Simulation summary

crystal & space group & functional & result \\
\hline
AgCoS2 & C2/m & SCAN+rVV10 & conventional cell volume (8 atoms) 135.3 Å³; volume per atom 16.91 Å³ \\
SrCd2Bi2 & P-3m1 & GGA-PBEsol & conventional cell volume (Z = 1) 157.8 Å³ \\
Na2RuO2Cl4 & I4/mmm & GGA-PBEsol & conventional cell volume (Z = 2) 353.4 Å³ \\
3R-tantalum disulfide & - & optB86b-vdW & conventional cell volume (hexagonal axes) 174.2 Å³; number of atoms in the cell 9 \\